revPBE predicts that ZrIr in Pm-3m, No. 221 has a cell volume V (Z = 1) of 36.56 Å³.